crystal; space group; method; average atomic basin volume of zirconium from Bader analysis [Å3]; average atomic basin volume of aluminum from Bader analysis [Å3]; average atomic basin volume of silicon from Bader analysis [Å3]
Zr₃Al₃Si₂; P-62m; DFT (r2SCAN); 15.5; 15.5; 24.5